{"compound": "Fe2PdCo intermetallic", "space_group": "P3m1", "method": "PBEsol", "unit cell volume [Å³]": 48.47, "number of formula units Z": 1}
{"compound": "K4AuI2Cl", "space_group": "P2/m", "method": "PBEsol+D3", "unit cell volume [Å³]": 296.5, "number of atoms in the cell": 8}